DFT results

Task: estimate the r2SCAN+U result for GdVO3 [Pc].
Answer: avg. Bader vol. (Gd) 15.6 Å^3, avg. Bader vol. (V) 7.3 Å^3 and avg. Bader vol. (O) 12.4 Å^3

Q: What does DFT-r2SCAN give for Ta$_{2}$MgSe$_{4}$ [Pnnm]?
A: The enthalpy of formation is -1.04 eV/atom.

Q: What does DFT-PBEsol give for Sn$_{3}$Ge$_{2}$Si$_{7}$ [Cm] (+1.2% uniaxial strain along [001])?
A: The computed bandgap energy is 0.00 eV.

Q: What does r2SCAN with HSE06 band edges give for Ni at the Sr position in Sr$_{2}$BaO$_{3}$ [P$\bar{3}$m1] (in the growth that favours it most)?
A: The defect formation energy with E$_{F}$ halfway between the VBM and CBM is 1.85 eV.

Task: estimate the r2SCAN+rVV10 shifted to the HSE06 gap result for carlinite (Tl$_{2}$S).
Answer: computed energy difference ΔE (absorption onset minus band gap) 0.20 eV, absorption threshold for vertical transitions at α = 10 μm⁻¹ 1.80 eV, direct-transition absorption coefficient α(589 nm) 22 per μm and ideal PCE at 0.5 μm absorber thickness (direct transitions only) 26.3 %

Q: What does DFT-r2SCAN give for KZn(BH4)Cl2 [P21/m]?
A: The E_above_hull is 25 meV atom⁻¹, the atomisation energy per atom is 3.05 eV/atom and the mass per unit volume is 2.03 g/cm^3.

Task: estimate the revTPSS result for A15 Mo$_{3}$Si [Pm$\bar{3}$n].
Answer: reflectance at 589 nm 58.87 %, real refractive index (589 nm) 4.446, k at 589 nm 3.686, real refractive index (193 nm) 1.775 and k at 193 nm 2.845

Task: estimate the r2SCAN with HSE06 band edges result for Mg on Sn's site in MgSn2O5 [Cmcm] (remark: further charges may be stable).
Answer: (−/0) level relative to the valence band maximum 1.78 eV, (−/0) level's depth below the conduction band minimum 1.82 eV, (2−/−) level relative to the valence band maximum 2.20 eV and (2−/−) level's depth below the conduction band minimum 1.40 eV

Task: estimate the r2SCAN+U shifted to the HSE06 gap result for Mn$_{2}$NbV$_{3}$P$_{6}$O$_{24}$ [P1].
Answer: computed energy difference ΔE (absorption onset minus band gap) 0.09 eV, absorption threshold for vertical transitions at α = 10 μm⁻¹ 3.02 eV, direct-transition absorption coefficient α(589 nm) 0.00 per μm and ideal PCE at 0.5 μm absorber thickness (direct transitions only) 6.3 %

Task: estimate the r2SCAN+U result for SnFeLaSrO$_{6}$ [Pc] (at 300 K).
Answer: median mean free path Λ of thermal energy carriers 74 nm, v$_{median}$ of heat-carrying phonons 3.2 km s⁻¹ and median relaxation time of heat-carrying phonons 14 ps

Q: What does r2SCAN+rVV10 give for P63/mmc Ti(0001) on R-3m B6P(01-12), fit 2?
A: The shortest nearest-neighbour distance across the interface is 2.27 Å and the interface dipole barrier is -0.0131 eV.

Task: estimate the DFT-r2SCAN result for Ca3Ni2Zn2Sb4 [P-3m1].
Answer: NN Ni–Sb separation 2.50 Å, NN Zn–Sb separation 2.66 Å and NN Ca–Sb separation 3.21 Å

Q: What does r2SCAN+rVV10 give for C$_{12}$H$_{12}$O$_{3}$SeW [P$\bar{1}$]?
A: The enthalpy of formation is -0.18 eV/atom.

Q: What does DFT-r2SCAN give for AlGaN$_{2}$ [Pna2$_{1}$]?
A: The magnetic moment is 0.00 μB per atom.

Q: What does DFT-r2SCAN give for Mn3Sn2Ge [P6/mmm]?
A: The NN Mn–Ge separation is 2.60 Å, the minimum Mn–Mn interatomic distance is 2.60 Å and the NN Mn–Sn separation is 2.75 Å.

Q: What does r2SCAN+rVV10 give for Na3PaSn2Te6 [C2/m]?
A: The E_above_hull is 0.0 meV atom⁻¹, the atomisation energy per atom is 3.54 eV/atom, the mass per unit volume is 5.65 g/cm^3 and the SOC-corrected formation energy is -0.853 eV/atom.